According to PET-OMAD-S (machine-learned potential), tetragonal β-Bi₂O₃ has a volume of the unit cell of 334.2 Å³ and a number of atoms in the cell of 20. At the r²SCAN level, pyrochlore Cd₂O₇Sb₂ shows a volume of the unit cell (Z = 8) of 1092 Å³. According to GGA-PBEsol, cubic Laves phase Au₂Na has a volume of the unit cell of 482.0 Å³, a number of atoms in the cell of 24 and a volume per atom of 20.08 Å³. At the r²SCAN level, trigonal B₂Ir₂Mn in P3̄m1, no. 164 shows a volume of the unit cell (Z = 1) of 58.65 Å³. At the r²SCAN level, Hf2Ti3N5 in C2/m shows a volume of the unit cell of 208.8 Å³ and a number of atoms in the cell of 20. According to HSE, monoclinic CdHgSSe in Cc, no. 9 has a volume of the unit cell of 438.7 Å³ and a number of formula units Z of 4. At the LDA level, orthorhombic Mg₂SSe in Ima2, no. 46 shows a volume of the unit cell (32 atoms) of 771.5 Å³ and a volume per atom of 24.11 Å³. According to r²SCAN, WRh2 in Cmcm has a volume of the unit cell (Z = 4) of 171.2 Å³. At the GGA-PBEsol level, In2AlPSb2 in I-4m2 shows a volume of the unit cell of 355.0 Å³, a number of formula units Z of 2 and a volume per atom of 29.58 Å³. According to r²SCAN, orthorhombic Cr₂Ir₃Ni₃ in Fmmm, no. 69 has a volume of the unit cell (32 atoms) of 401.0 Å³. According to BEEF-vdW, monoclinic GaPd₂ in C2/m, no. 12 has a volume of the unit cell of 186.0 Å³, a number of atoms in the cell of 12 and a volume per atom of 15.50 Å³. According to PET-OMat-S (machine-learned potential), GaAl in R-3m has a volume of the unit cell (hexagonal axes) of 105.3 Å³ and a number of formula units Z of 3. According to r²SCAN, Bi3SbO7 in P-1 has a volume of the unit cell of 330.9 Å³ and a number of atoms in the cell of 22. According to MACE-MPA-0 (machine-learned potential), cubic CaLu₂S₄ in Fd3̄m, no. 227 has a volume of the unit cell (56 atoms) of 1443 Å³. According to GGA-PBEsol, tetragonal As₂CaCu₆ in P4/mmm, no. 123 has a volume of the unit cell of 133.3 Å³ and a number of formula units Z of 1. According to GFN1-xTB (tight binding), hexagonal MoS₄W in P6̄m2, no. 187 (remark: doubtful: it relaxed to a cell whose proportions differ from the given one's by over 8%) has a volume of the unit cell (6 atoms) of 103.8 Å³. At the HSE level, orthorhombic AgPd₂Pt₂Sr in Imm2, no. 44 shows a volume of the unit cell (Z = 2) of 222.5 Å³ and a volume per atom of 18.54 Å³. According to GGA-PBEsol, monoclinic AlB₄GaN₆ in Pm, no. 6 has a volume of the unit cell (12 atoms) of 89.76 Å³. At the GGA-PBEsol level, monoclinic Al₂GaInS₆ in Pm, no. 6 shows a volume of the unit cell of 228.2 Å³ and a number of formula units Z of 1. At the r²SCAN+rVV10 level, monoclinic I₄K₂Zn in P2₁/m, no. 11 shows a volume of the unit cell of 558.3 Å³ and a number of atoms in the cell of 14. At the SevenNet-0 (machine-learned potential) level, cubic F₆K₂NaU in Fm3̄m, no. 225 shows a volume of the unit cell (40 atoms) of 769.8 Å³ and a volume per atom of 19.24 Å³. At the PET-OMAD-S (machine-learned potential) level, tetragonal Y₅Zn in P4/mmm, no. 123 shows a volume of the unit cell (6 atoms) of 167.6 Å³. At the r²SCAN level, Zn3STe2 in P-3m1 shows a volume of the unit cell (6 atoms) of 125.9 Å³. At the PET-OMAD-S (machine-learned potential) level, PbHg4S5 in P3m1 shows a volume of the unit cell of 537.7 Å³ and a number of atoms in the cell of 20. At the r²SCAN level, monoclinic MgPbSSe in P2/m, no. 10 shows a volume of the unit cell of 193.5 Å³ and a number of formula units Z of 2. According to r²SCAN, hexagonal CEr₅Ge₃ in P6₃/mcm, no. 193 has a volume of the unit cell of 387.7 Å³, a number of atoms in the cell of 18 and a volume per atom of 21.54 Å³. According to r²SCAN, Cs2GeF6 in P-3m1 has a volume of the unit cell (9 atoms) of 162.8 Å³. At the WC level, tetragonal AlGa₃Sr in I4mm, no. 107 shows a volume of the unit cell of 211.4 Å³, a number of atoms in the cell of 10 and a volume per atom of 21.14 Å³. According to SevenNet-l3i5 (machine-learned potential), CrTiCN in R3m has a volume of the unit cell (hexagonal axes, Z = 3) of 113.2 Å³. At the HSE level, rhombohedral La2NiMnO6 in R-3 shows a volume of the unit cell (hexagonal axes) of 345.6 Å³ and a number of atoms in the cell of 30. According to MACE-MPA-0 (machine-learned potential), tetragonal RuSe₄Sr₂ in I4/mmm, no. 139 has a volume of the unit cell of 376.1 Å³ and a number of formula units Z of 2. At the r²SCAN level, orthorhombic AsInO₄ in Cmcm, no. 63 shows a volume of the unit cell (Z = 4) of 314.4 Å³.